{"compound": "rhombohedral platinum ditelluride (PtTe2)", "space_group": "R-3m", "method": "r2SCAN+rVV10", "unit cell volume (hexagonal axes) [Å³]": 244.2, "number of formula units Z": 3}
{"compound": "triclinic FeScNbO6", "space_group": "P1", "method": "r2SCAN+U", "unit cell volume (9 atoms) [Å³]": 110.5}
{"compound": "rhombohedral NiMn", "space_group": "R-3m", "method": "HSE06 hybrid DFT", "unit cell volume (hexagonal axes) [Å³]": 165.8, "number of atoms in the cell": 12}
{"compound": "RhIr2", "space_group": "I4/mmm", "method": "DFT (PBEsol)", "unit cell volume [Å³]": 83.21, "number of formula units Z": 2}
{"compound": "Lu2Ti2O5Se2", "space_group": "Cmmm", "method": "r2SCAN meta-GGA", "unit cell volume (22 atoms) [Å³]": 377.7, "volume per atom [Å³]": 17.17}
{"compound": "tetragonal Ca2In2O5", "space_group": "I4/mmm", "method": "DFT-LDA", "unit cell volume [Å³]": 254.9, "number of formula units Z": 2, "volume per atom [Å³]": 14.16}
{"compound": "hexagonal Li2PtN", "space_group": "P6/mmm", "method": "r2SCAN+rVV10", "unit cell volume [Å³]": 48.12, "number of formula units Z": 1}
{"compound": "trigonal Ge3S2Se", "space_group": "P-3m1", "method": "r2SCAN meta-GGA", "unit cell volume (Z = 1) [Å³]": 122.5, "volume per atom [Å³]": 20.41}
{"compound": "V2O5", "space_group": "Pnma", "method": "r2SCAN+rVV10", "unit cell volume (28 atoms) [Å³]": 346.4, "volume per atom [Å³]": 12.37}
{"compound": "orthorhombic bismuth trisulfide (Bi2S3)", "space_group": "Pnma", "method": "HSE06+D3", "unit cell volume [Å³]": 472.4, "number of atoms in the cell": 20}
{"compound": "Ag", "space_group": "Fm-3m", "method": "r2SCAN meta-GGA", "unit cell volume [Å³]": 69.24, "number of atoms in the cell": 4}
{"compound": "orthorhombic TcCoB2", "space_group": "Pnma", "method": "r2SCAN meta-GGA", "unit cell volume (Z = 4) [Å³]": 141.8}
{"compound": "monoclinic Zn2HgGe3As6", "space_group": "C2", "method": "HSEsol", "unit cell volume (24 atoms) [Å³]": 549.7}
{"compound": "tetragonal InSr2VO6", "space_group": "P4/mmm", "method": "DFT (PBE)", "unit cell volume [Å³]": 132.5, "number of formula units Z": 1}
{"compound": "trigonal SrGaP", "space_group": "P3m1", "method": "AM05", "unit cell volume [Å³]": 71.64, "number of formula units Z": 1}
{"compound": "tetragonal Ti2In3", "space_group": "P4/m", "method": "HISS", "unit cell volume [Å³]": 194.6, "number of formula units Z": 2}
{"compound": "triclinic Nb4N4SO3", "space_group": "P1", "method": "DFT-LDA", "unit cell volume (Z = 1) [Å³]": 134.3}
{"compound": "cubic Cu3CoSe4", "space_group": "P-43m", "method": "r2SCAN meta-GGA", "unit cell volume [Å³]": 164.2, "number of formula units Z": 1}
{"compound": "tetragonal ScRu2P2", "space_group": "I4/mmm", "method": "r2SCAN meta-GGA", "unit cell volume [Å³]": 146.8, "number of atoms in the cell": 10}
{"compound": "monoclinic HgPbSSe", "space_group": "P2/m", "method": "HSE06 hybrid DFT", "unit cell volume [Å³]": 285.7, "number of atoms in the cell": 8}
{"compound": "double perovskite Ba2MoNiO6", "space_group": "Fm-3m", "method": "DFT (PBEsol)", "remark": "not the ground state", "unit cell volume (Z = 4) [Å³]": 507.7}
{"compound": "orthorhombic ordered Ge0.875Si0.125", "space_group": "Cmm2", "method": "r2SCAN meta-GGA", "unit cell volume (32 atoms) [Å³]": 716.5, "volume per atom [Å³]": 22.39}
{"compound": "orthorhombic CdZn3Te4", "space_group": "Amm2", "method": "DFT (PBEsol)", "unit cell volume [Å³]": 470.6, "number of formula units Z": 2}
{"compound": "tetragonal Rb2AgAuH6", "space_group": "I4/mmm", "method": "PET-MAD-S 1.6 (machine-learned potential)", "unit cell volume [Å³]": 311.4, "number of atoms in the cell": 20}
{"compound": "γ-dinickel orthosilicate", "method": "r2SCAN+D3", "unit cell volume (56 atoms) [Å³]": 516.3, "volume per atom [Å³]": 9.220}
{"compound": "rhombohedral Ba6Mo3TeO18", "space_group": "R3", "method": "HSE06 hybrid DFT", "unit cell volume (hexagonal axes) [Å³]": 1257, "number of formula units Z": 3}
{"compound": "AlB2-type tantalum diboride", "space_group": "P6/mmm", "method": "r2SCAN meta-GGA", "unit cell volume [Å³]": 27.42, "number of formula units Z": 1}
{"compound": "cubic perovskite potassium trifluoromanganate", "method": "MACE-MPA-0 (machine-learned potential)", "unit cell volume [Å³]": 78.21, "number of atoms in the cell": 5, "volume per atom [Å³]": 15.64}
{"compound": "tetragonal Ni4CuAl3", "space_group": "P4/mmm", "method": "r2SCAN meta-GGA", "unit cell volume [Å³]": 91.92, "number of formula units Z": 1}
{"compound": "rhombohedral Sc2GaAlO6", "space_group": "R3", "method": "r2SCAN meta-GGA", "unit cell volume (hexagonal axes) [Å³]": 310.6, "number of atoms in the cell": 30, "volume per atom [Å³]": 10.35}
{"compound": "rhombohedral Sn2Sb4Te2Se3", "space_group": "R-3m", "method": "DFT (PBE)", "unit cell volume (hexagonal axes, Z = 3) [Å³]": 1006}
{"compound": "monoclinic Pt6STe5", "space_group": "Cm", "method": "DFT (PBEsol)", "unit cell volume (Z = 2) [Å³]": 519.7, "volume per atom [Å³]": 21.65}